KRhH2F8 in P-1 by HSE06 hybrid DFT => calculated direct band gap 2.14 eV